[PET-MAD-S 1.6 (machine-learned potential)] Sn2Pd2YCa (P-3m1): cell volume V (6 atoms) = 135.4 Å³